Q: What does r2SCAN+U give for SrMnSiO5 in Cmce, no. 64?
A: The formation energy is -2.77 eV atom⁻¹.

Q: What does r²SCAN give for the (111) surface of Mg3Ti2Al18 in Fd-3m (ending in Mg over 3 Al)?
A: The work function is 4.23 eV.